First-principles data

1. BaIrGa3 (No. 74): r2SCAN Ba-5d N(E_F) per eV per Ba atom 0.14, Ir-5d N(E_F) per eV per Ir atom 0.38, Ga-4s N(E_F) per eV per Ga atom 0.028, Ga-4p N(E_F) per eV per Ga atom 0.22
2. PbTaNbO6 (No. 2), ordered P-1 structure with 33% unlike-atom pairs: HSE06 calculated density 7.146 g/cm³, mean nearest-neighbour (NN) spacing 1.938 angstrom, cell length a 5.368 angstrom, lattice parameter b 7.442 angstrom, length of lattice vector c 7.655 angstrom
3. BaPt2S3 (P41212): r2SCAN + SOC (remark: The undoped crystal's own electrons and holes change the coefficient by 10 μV/K or more up to 10¹⁸ per cm³ at 900 K, and the second set's often at heavier doping and lower temperature too. Those values hang on the gap, and on giving electrons and holes the same relaxation time. r2SCAN usually makes a gap too narrow) conductivity-to-relaxation-time ratio (undoped, a direction, 600 K) 6.4e-05 ×10¹⁸ per Ω m s, conductivity-to-relaxation-time ratio (undoped, a direction, 900 K) 0.0065 ×10¹⁸ per Ω m s, intrinsic σ/τ along c at 600 K 6.8e-05 ×10¹⁸ per Ω m s, intrinsic σ/τ along c at 900 K 0.0058 ×10¹⁸ per Ω m s
4. NaSH (No. 11): r2SCAN electron density-of-states effective mass 0.39 mₑ, effective density of states at the conduction band edge at 300 K 6e+18 cm^-3, gap to the next-higher conduction band 0.68 eV, hole mass 1.4 mₑ, effective hole mass for density of states calculations 3.7 mₑ, N_V (300 K) 1.8e+20 cm^-3